formula; space group; method; remark; result
CoO2; Pbcn; r²SCAN+U; -; magnetic moment 1.00 μB/formula unit
LiBeAs; P4/nmm; r2SCAN; -; net magnetic moment 0.00 μB/formula unit
Hf2TiC3; P-3m1; r2SCAN; -; magnetic moment 0.00 μB per formula unit
CaHg2As2; P-3m1; r²SCAN+rVV10; -; net moment 0.00 μB per formula unit
BaSrV2O6; P-6m2; PBE; -; net magnetic moment per formula unit 0.44 μB
Ta2Co; I4/mcm; r²SCAN+rVV10; -; magnetic moment 0.00 μB/formula unit
InRuF4; P-43m; LDA+U; another spin order may be lower; net moment 3.47 μB per formula unit
CuAl2SiTe6; P2/m; r²SCAN+rVV10; -; magnetic moment per formula unit 0.00 μB
TiCl; P-3m1; vdW-DF-cx; -; total magnetic moment 0.00 μB per formula unit
NaTi2VO6; Amm2; r2SCAN; the magnetic order is undecided; magnetic moment 2.0 μB per formula unit
Mn3Fe3Al2C; R3m; r2SCAN; -; magnetic moment 15.13 μB/formula unit
MnCrB8; P2/m; LDA; -; magnetic moment per formula unit 0.44 μB
Fe7Co2; P-3m1; r2SCAN; -; total magnetic moment 21.82 μB/formula unit
LiFeO2; Pna2_1; r²SCAN+U; -; magnetic moment per formula unit 0.00 μB
LiDyO2; Pnma; r²SCAN+rVV10; 4f moments left out; total spin moment 0.00 μB per formula unit
Fe2CoSi; Pmmm; r2SCAN; -; magnetic moment per formula unit 5.71 μB